Computed values

Crystal  Symmetry  Theory  Result
ReMo2TaS8  No. 25  PBE+D3(BJ)  cell volume V 209.8 Å³; number of atoms in the cell 12
Sm6SbO12  No. 148  r2SCAN meta-GGA  cell volume (hexagonal axes, Z = 3) 834.5 Å³; volume per atom 14.64 Å³